Compound, Space group, Functional, Result
SnAuLi, "P63/mmc, #194", DFT (r2SCAN), bare intraband plasma frequency ħω_p 6.49 eV; unscreened plasma energy (minimum over polarisation directions) 5.65 eV; plasmonic FOM (−Re ε/Im ε) at 633 nm 0.40; α_s (opaque sample) 30 %; visible light transmittance of a 10 nm film 20 %; average imaginary part of the interband relative permittivity (800–2500 nm) 29
Al3Ag2IrZr2Hf, "Amm2, #38", DFT (r2SCAN), bare intraband plasma frequency ħω_p 2.88 eV; unscreened plasma energy (minimum over polarisation directions) 2.54 eV; lowest plasmon energy ħω_pl 15.20 eV; α_s (opaque sample) 47 %; visible light transmittance of a 10 nm film 29 %; hyperbolic bandwidth 0.00 eV
InGa, Pmmm, DFT (r2SCAN), bare intraband plasma frequency ħω_p 11.09 eV; unscreened plasma energy (minimum over polarisation directions) 10.81 eV; lowest plasmon energy ħω_pl 12.10 eV; plasmonic FOM (−Re ε/Im ε) at 633 nm 2.4; α_s (opaque sample) 10 %; visible light transmittance of a 10 nm film 11 %
ZnAu5Sc4, "P4/mmm, #123", DFT (r2SCAN), bare intraband plasma frequency ħω_p 4.71 eV; unscreened plasma energy (minimum over polarisation directions) 3.56 eV; lowest plasmon energy ħω_pl 11.96 eV; plasmonic FOM (−Re ε/Im ε) at 633 nm 0.19; α_s (opaque sample) 40 %; visible light transmittance of a 10 nm film 35 %
In2Y5O2, "Imma, #74", DFT (r2SCAN), bare intraband plasma frequency ħω_p 1.91 eV; unscreened plasma energy (minimum over polarisation directions) 1.61 eV; lowest plasmon energy ħω_pl 8.97 eV; α_s (opaque sample) 52 %; visible light transmittance of a 10 nm film 33 %; hyperbolic bandwidth 0.00 eV
La4RhTe2Se, P2/m, r²SCAN+rVV10, bare intraband plasma frequency ħω_p 2.24 eV; unscreened plasma energy (minimum over polarisation directions) 1.63 eV; lowest plasmon energy ħω_pl 13.31 eV; α_s (opaque sample) 64 %; visible light transmittance of a 10 nm film 52 %; hyperbolic bandwidth 0.00 eV
Al2Zn2La, "I4/mmm, #139", DFT (r2SCAN), bare intraband plasma frequency ħω_p 5.06 eV; unscreened plasma energy (minimum over polarisation directions) 4.87 eV; lowest plasmon energy ħω_pl 13.07 eV; α_s (opaque sample) 40 %; visible light transmittance of a 10 nm film 18 %; hyperbolic bandwidth 0.00 eV
AgPdNi2Sc4, "R-3m, #166", DFT (r2SCAN), bare intraband plasma frequency ħω_p 5.24 eV; unscreened plasma energy (minimum over polarisation directions) 5.08 eV; lowest plasmon energy ħω_pl 12.31 eV; plasmonic FOM (−Re ε/Im ε) at 633 nm 0.10; α_s (opaque sample) 40 %; visible light transmittance of a 10 nm film 43 %
NiZr2SiP, "P63/mmc, #194", DFT (r2SCAN), bare intraband plasma frequency ħω_p 3.66 eV; unscreened plasma energy (minimum over polarisation directions) 3.46 eV; lowest plasmon energy ħω_pl 17.71 eV; α_s (opaque sample) 50 %; visible light transmittance of a 10 nm film 30 %; hyperbolic bandwidth 0.00 eV
AlSr2Ge2, "C2/m, #12", DFT (r2SCAN), bare intraband plasma frequency ħω_p 2.41 eV; unscreened plasma energy (minimum over polarisation directions) 1.99 eV; lowest plasmon energy ħω_pl 12.45 eV; α_s (opaque sample) 57 %; visible light transmittance of a 10 nm film 31 %; hyperbolic bandwidth 0.00 eV
Ni2ScY, "Amm2, #38", DFT (r2SCAN), bare intraband plasma frequency ħω_p 4.07 eV; unscreened plasma energy (minimum over polarisation directions) 2.91 eV; lowest plasmon energy ħω_pl 7.56 eV; plasmonic FOM (−Re ε/Im ε) at 633 nm 0.21; α_s (opaque sample) 40 %; visible light transmittance of a 10 nm film 25 %
Ga2AuPdSr, "P4/nmm, #129", DFT (r2SCAN), bare intraband plasma frequency ħω_p 5.22 eV; unscreened plasma energy (minimum over polarisation directions) 4.39 eV; lowest plasmon energy ħω_pl 11.69 eV; plasmonic FOM (−Re ε/Im ε) at 633 nm 0.98; α_s (opaque sample) 27 %; visible light transmittance of a 10 nm film 32 %
La6Ge2BiSe3, C2/m, r²SCAN+rVV10, bare intraband plasma frequency ħω_p 2.64 eV; unscreened plasma energy (minimum over polarisation directions) 2.54 eV; lowest plasmon energy ħω_pl 11.72 eV; α_s (opaque sample) 66 %; visible light transmittance of a 10 nm film 47 %; hyperbolic bandwidth 0.00 eV
Tc2H, P-3m1, DFT (r2SCAN), bare intraband plasma frequency ħω_p 6.46 eV; unscreened plasma energy (minimum over polarisation directions) 6.33 eV; lowest plasmon energy ħω_pl 8.42 eV; α_s (opaque sample) 38 %; visible light transmittance of a 10 nm film 10 %; hyperbolic bandwidth 0.00 eV
L21 InAu2La, -, DFT (r2SCAN), bare intraband plasma frequency ħω_p 5.76 eV; lowest plasmon energy ħω_pl 12.06 eV; plasmonic FOM (−Re ε/Im ε) at 633 nm 1.4; α_s (opaque sample) 30 %; visible light transmittance of a 10 nm film 51 %; average imaginary part of the interband relative permittivity (800–2500 nm) 42
In2Li3, "R-3m, #166", DFT (r2SCAN), bare intraband plasma frequency ħω_p 5.47 eV; unscreened plasma energy (minimum over polarisation directions) 4.79 eV; lowest plasmon energy ħω_pl 11.27 eV; α_s (opaque sample) 44 %; visible light transmittance of a 10 nm film 21 %; hyperbolic bandwidth 0.00 eV
Al3NiCa, "I4mm, #107", DFT (r2SCAN), bare intraband plasma frequency ħω_p 5.85 eV; lowest plasmon energy ħω_pl 13.93 eV; plasmonic FOM (−Re ε/Im ε) at 633 nm 0.68; α_s (opaque sample) 34 %; visible light transmittance of a 10 nm film 33 %; hyperbolic bandwidth 0.00 eV
AlPdNbTi, "P4mm, #99", DFT (r2SCAN), bare intraband plasma frequency ħω_p 3.30 eV; lowest plasmon energy ħω_pl 12.71 eV; plasmonic FOM (−Re ε/Im ε) at 633 nm 0.11; α_s (opaque sample) 40 %; visible light transmittance of a 10 nm film 22 %; average imaginary part of the interband relative permittivity (800–2500 nm) 48
Pt2NdSi2, "P4/nmm, #129", DFT (r2SCAN), bare intraband plasma frequency ħω_p 4.91 eV; unscreened plasma energy (minimum over polarisation directions) 3.34 eV; lowest plasmon energy ħω_pl 18.02 eV; plasmonic FOM (−Re ε/Im ε) at 633 nm 0.15; α_s (opaque sample) 44 %; visible light transmittance of a 10 nm film 39 %
Pd2SrB2C, "I4/mmm, #139", DFT (r2SCAN), bare intraband plasma frequency ħω_p 3.80 eV; unscreened plasma energy (minimum over polarisation directions) 3.66 eV; α_s (opaque sample) 53 %; hyperbolic bandwidth 0.00 eV; average imaginary part of the interband relative permittivity (800–2500 nm) 13
La4Rh3Zn, Pmm2, DFT (r2SCAN), bare intraband plasma frequency ħω_p 3.46 eV; unscreened plasma energy (minimum over polarisation directions) 3.16 eV; lowest plasmon energy ħω_pl 10.96 eV; α_s (opaque sample) 42 %; visible light transmittance of a 10 nm film 22 %; hyperbolic bandwidth 0.00 eV
AuAsTe, P-1, r²SCAN+rVV10, bare intraband plasma frequency ħω_p 4.02 eV; unscreened plasma energy (minimum over polarisation directions) 1.90 eV; lowest plasmon energy ħω_pl 16.29 eV; α_s (opaque sample) 49 %; hyperbolic bandwidth 0.17 eV
AlZn8Cu6, "R-3, #148", DFT (r2SCAN), bare intraband plasma frequency ħω_p 7.25 eV; unscreened plasma energy (minimum over polarisation directions) 6.92 eV; lowest plasmon energy ħω_pl 13.36 eV; plasmonic FOM (−Re ε/Im ε) at 633 nm 0.77; α_s (opaque sample) 26 %; visible light transmittance of a 10 nm film 29 %
GaAg2La, "Amm2, #38", DFT (r2SCAN), bare intraband plasma frequency ħω_p 3.07 eV; unscreened plasma energy (minimum over polarisation directions) 2.72 eV; lowest plasmon energy ħω_pl 11.40 eV; plasmonic FOM (−Re ε/Im ε) at 633 nm 0.25; α_s (opaque sample) 38 %; visible light transmittance of a 10 nm film 25 %
Cu3CaS3, "R-3, #148", DFT (r2SCAN), bare intraband plasma frequency ħω_p 2.39 eV; unscreened plasma energy (minimum over polarisation directions) 1.51 eV; lowest plasmon energy ħω_pl 1.49 eV; width of the transparency window above the plasmon 0.46 eV; α_s (opaque sample) 68 %; visible light transmittance of a 10 nm film 86 %
SnAuPd6, "P4/mmm, #123", DFT (r2SCAN), bare intraband plasma frequency ħω_p 5.01 eV; plasmonic FOM (−Re ε/Im ε) at 633 nm 0.39; α_s (opaque sample) 34 %; visible light transmittance of a 10 nm film 27 %; hyperbolic bandwidth 0.00 eV; average imaginary part of the interband relative permittivity (800–2500 nm) 41
Y2MgCu2, P4/mbm, DFT (r2SCAN), bare intraband plasma frequency ħω_p 3.97 eV; lowest plasmon energy ħω_pl 12.62 eV; plasmonic FOM (−Re ε/Im ε) at 633 nm 0.38; α_s (opaque sample) 35 %; visible light transmittance of a 10 nm film 36 %; hyperbolic bandwidth 0.00 eV
Co2MoAl, P4/mmm, DFT (r2SCAN), bare intraband plasma frequency ħω_p 4.61 eV; unscreened plasma energy (minimum over polarisation directions) 3.77 eV; lowest plasmon energy ħω_pl 21.23 eV; α_s (opaque sample) 42 %; visible light transmittance of a 10 nm film 19 %; hyperbolic bandwidth 0.00 eV
V2NiS6, "C2/m, #12", r²SCAN+rVV10, bare intraband plasma frequency ħω_p 2.14 eV; unscreened plasma energy (minimum over polarisation directions) 0.43 eV; lowest plasmon energy ħω_pl 7.47 eV; α_s (opaque sample) 60 %; visible light transmittance of a 10 nm film 35 %; hyperbolic bandwidth 0.10 eV
AlZnPtRh, "F-43m, #216", DFT (r2SCAN), bare intraband plasma frequency ħω_p 5.73 eV; lowest plasmon energy ħω_pl 19.75 eV; plasmonic FOM (−Re ε/Im ε) at 633 nm 0.13; α_s (opaque sample) 43 %; visible light transmittance of a 10 nm film 34 %; average imaginary part of the interband relative permittivity (800–2500 nm) 21
YRuBN, P4/nmm, DFT (r2SCAN), bare intraband plasma frequency ħω_p 4.81 eV; unscreened plasma energy (minimum over polarisation directions) 2.12 eV; lowest plasmon energy ħω_pl 16.93 eV; α_s (opaque sample) 43 %; visible light transmittance of a 10 nm film 43 %; hyperbolic bandwidth 0.69 eV
Sn5Ag4Ba2, "Immm, #71", DFT (r2SCAN), bare intraband plasma frequency ħω_p 4.12 eV; unscreened plasma energy (minimum over polarisation directions) 3.01 eV; lowest plasmon energy ħω_pl 10.95 eV; plasmonic FOM (−Re ε/Im ε) at 633 nm 0.37; α_s (opaque sample) 35 %; visible light transmittance of a 10 nm film 27 %